According to DFT-r2SCAN, MgBe3Se4 in P-43m has a cell volume V (Z = 1) of 155.0 Å³ and a volume per atom of 19.37 Å³. According to r²SCAN+D4, Ba1 O9 Te4 in C2/c has a unit cell volume (Z = 8) of 1874 Å³.